{"formula": "trigonal tantalum osmium carbide (TaOsC)", "sg": "P3, No. 143", "xc": "DFT-PBEsol", "average volume per atom [Å³/atom]": 12.3}
{"formula": "tetragonal magnesium zinc telluride (MgZn3Te4)", "sg": "P-4m2, No. 115", "xc": "DFT-r2SCAN", "average volume per atom [Å³/atom]": 29.8}